First-principles data

InWO4 [Pnma], compare: mixture | RPBE against the same mixture relaxed again | RPBE reaction energy for formation from the competing phases: -83 meV per atom
Hf2W3Tc2Zn [P4/mmm], compare: mixture | RPBE against the same mixture relaxed again | RPBE reaction energy for formation from the competing phases: 63 meV per atom